{"formula": "Li2HfWN4", "sg": "Pc", "xc": "r²SCAN", "mass density [g/cm^3]": 7.42, "energy above the convex hull of competing phases [meV atom⁻¹]": 9, "cohesive energy (E_coh) [eV/atom]": 5.72}
{"formula": "In2Pt", "sg": "Fm-3m, no. 225", "xc": "PBEsol + spin-orbit coupling", "electron-phonon coupling strength": 0.33, "percentage of the electron-phonon coupling constant λ from the three lowest branches [%]": 50, "superconducting transition temperature [K]": 0.00, "anisotropic superconducting transition temperature [K]": 0.00, "phonon-enhanced Sommerfeld coefficient [mJ/(K² mol of formula units)]": 3.6, "D(E_F) including both spins [per eV per atom]": 0.39}
{"formula": "MgC2S2O6F6", "sg": "R-3", "xc": "r2SCAN+rVV10", "F_vib including zero-point energy at 50 K [meV atom⁻¹]": 98, "F_vib including zero-point energy at 100 K [meV atom⁻¹]": 96, "F_vib including zero-point energy at 200 K [meV atom⁻¹]": 86, "F_vib including zero-point energy at 298 K [meV atom⁻¹]": 69, "F_vib including zero-point energy at 600 K [meV atom⁻¹]": -11, "F_vib including zero-point energy at 1000 K [meV atom⁻¹]": -167}
{"formula": "Al6GaP3As4", "sg": "P-1, no. 2", "case": "neutral P antisite on the As site (next to 5 Al and 1 Ga), 28-atom cell, from the pure elements", "xc": "MACE-MPA-0 (machine-learned potential)", "energy of formation [eV]": -0.20}
{"formula": "Cd3PbSe2S2", "sg": "C2, no. 5", "xc": "r²SCAN", "ε(0)": 11.1}
{"formula": "Fm-3m Pt(100) on F-43m GaN(100), fit 2", "xc": "r2SCAN+rVV10", "minimum distance across the interface d_min [Å]": 2.01, "dipole-induced potential shift at the interface [eV]": -1.49}
{"formula": "TlTeI3", "sg": "P1", "xc": "r²SCAN", "volume per atom [Å³ per atom]": 44.0}
{"formula": "Ge2ON2", "sg": "Cmc21, no. 36", "case": "substitutional Er on the Ge site", "xc": "r2SCAN with HSE06 band edges", "remark": "further charges may be stable", "number of unpaired spins in the 0 charge state (4f electrons not counted)": 1, "number of unpaired spins in the -1 charge state (4f electrons not counted)": 0.00}